Task: estimate the optB88-vdW result for PtCu2Al [Pmm2].
Answer: ΔE_f -0.4 eV per atom

Task: estimate the HSE06 hybrid DFT result for Cs3K3MgF8 [R-3m].
Answer: calculated lowest direct bandgap 6.59 eV and calculated E_g^SOC 6.58 eV

Q: What does r2SCAN meta-GGA give for orthorhombic Ti2TaB4 [Immm, #71]?
A: The 3d-projected local density of states at the Fermi level per eV per titanium atom is 0.62, the 5d-projected local density of states at the Fermi level per eV per tantalum atom is 0.36 and the 2p-projected local density of states at the Fermi level per eV per boron atom is 0.063.

Task: estimate the r2SCAN meta-GGA result for LiEuPd2As2 [P-3m1].
Answer: ΔE_f -0.9 eV per atom

Q: What does r2SCAN+rVV10 with HSE06 band edges give for an orthorhombic Rb2Se3(010)/tetragonal PbTiO3(100) stack?
A: The VBM of Rb2Se3 relative to PbTiO3 is 0.87 eV and the CBM of Rb2Se3 relative to PbTiO3 is -0.44 eV.

Task: estimate the AMSET without the carriers' screening of phonons (r2SCAN's bands fitted to HSE06's, with spin-orbit coupling) result for tetragonal Ag2InGaTe4 [I-4, #82].
Answer: p-type Seebeck coefficient S (10¹⁹ cm⁻³, 900 K, AMSET) 418 μV/K, Fröhlich scattering rate for holes in the pristine material at 900 K 96.4 per ps and Fröhlich scattering fraction for holes in the impurity-free crystal at 900 K 87 %

Q: What does r2SCAN meta-GGA give for AgInSnS4 [Imma] (at 600 K)?
A: The phonon frequency at 50% of cumulative κ_lat (grain size 100 nm) is 38 1/cm and the phonon frequency at 90% of cumulative κ_lat (grain size 100 nm) is 166 1/cm.

Task: estimate the r2SCAN+U result for Sr2CoNpO6 [P21/c].
Answer: unsigned quadrupole coupling constant (QCC) of Co 100 MHz and highest-frequency Co NQR line 21.4 MHz